| Crystal | Symmetry | System | Functional | Remark | Result |
|---|---|---|---|---|---|
| (NH4)2NaInF6 | Fm-3m | electrons | r2SCAN+SOC | - | 900 K Seebeck coefficient when doped to 1e+18 carriers per cubic centimeter -562 uV/K; 900 K Seebeck coefficient when doped to 1e+19 carriers per cubic centimeter -364 uV/K; 900 K Seebeck coefficient when doped to 1e+20 carriers per cubic centimeter -178 uV/K |
| cesium tetradecahydrononaborate (CsB₉H₁₄) | P1̄, #2 | n-type carriers | r2SCAN+SOC | - | 900 K Seebeck coefficient when doped to 1e+18 carriers per cubic centimeter -750 uV/K; 900 K Seebeck coefficient when doped to 1e+19 carriers per cubic centimeter -552 uV/K; 900 K Seebeck coefficient when doped to 1e+20 carriers per cubic centimeter -353 uV/K; 900 K Seebeck coefficient when doped to 1e+21 carriers per cubic centimeter -148 uV/K |
| Ag2 K1 S4 Sb1 | I4̄2m, #121 | p-type conduction | r2SCAN+SOC | The undoped crystal's own electrons and holes change the coefficient by 10 μV/K or more up to 10¹⁹ per cm³ at 900 K, and the second set's often at heavier doping and lower temperature too. Those values hang on the gap, and on giving electrons and holes the same relaxation time. r2SCAN usually makes a gap too narrow. HSE06 gives these bands a gap of 1.28 eV | 900 K Seebeck coefficient when doped to 1e+18 carriers per cubic centimeter 129 uV/K; 900 K Seebeck coefficient when doped to 1e+19 carriers per cubic centimeter 389 uV/K; 900 K Seebeck coefficient when doped to 1e+20 carriers per cubic centimeter 223 uV/K; 900 K Seebeck coefficient when doped to 1e+21 carriers per cubic centimeter 113 uV/K |
| layered perovskite Na₂La₂Ti₃O₁₀ | - | p-type conduction | HSE06+SOC | - | 900 K Seebeck coefficient when doped to 1e+18 carriers per cubic centimeter 854 uV/K; 900 K Seebeck coefficient when doped to 1e+19 carriers per cubic centimeter 656 uV/K; 900 K Seebeck coefficient when doped to 1e+20 carriers per cubic centimeter 457 uV/K; 900 K Seebeck coefficient when doped to 1e+21 carriers per cubic centimeter 259 uV/K |